{"formula": "Al3GaBAs5", "sg": "No. 160", "case": "R3m order with 7% unlike pairs", "xc": "PBEsol", "energy relative to the R3m ordering with 14% unlike pairs [meV atom⁻¹]": 4.699}